Simulation summary

[PBEsol] YTlGeI6 (P312): volume of the conventional unit cell (9 atoms) = 372.1 Å³